First-principles data

## SrCaPtAu (F-43m)
PET-MAD-S 1.6 (machine-learned potential) results
unit cell volume: 385.5 Å³
number of formula units Z: 4

## C18H15Cl2NO3 (No. 2)
r2SCAN+rVV10 results
unit cell volume (Z = 2): 814.3 Å³
volume per atom: 10.44 Å³